Computed values

AlTiLaGe₂ (I4̄m2, #119); r2SCAN; magnitude of the Ti quadrupole coupling constant: 18.6 MHz; highest Ti NQR frequency: 3.99 MHz; Vzz(Al): 1.98 ×10²¹ V/m²; Al quadrupolar asymmetry parameter ηQ: 0.00; magnitude of the Al quadrupole coupling constant: 7.01 MHz; highest Al NQR frequency: 2.10 MHz